First-principles data

[r2SCAN shifted to the HSE06 gap] CsRe(PO4)2 (P-3): computed absorption onset energy minus bandgap = 0.16 eV, optical absorption edge at 10 μm⁻¹ (direct transitions only) = 1.89 eV, η_max of an ideal 0.5 μm thick solar cell (direct transitions only) = 17.8 %
[r2SCAN+rVV10 shifted to the HSE06 gap] monoclinic Ce2Cs3S6Tl (C2/m, no. 12): computed absorption onset energy minus bandgap = 0.28 eV, optical absorption edge at 10 μm⁻¹ (direct transitions only) = 2.24 eV, coefficient of direct absorption for 589 nm light = 6.4 per μm, η_max of an ideal 0.5 μm thick solar cell (direct transitions only) = 24.2 %